Computed values

[r2SCAN] Sc2HfZn6 (space group No. 191): mean Bader charge (Sc) = 1.51 e, mean Bader charge (Hf) = 1.35 e, mean Bader charge (Zn) = -0.73 e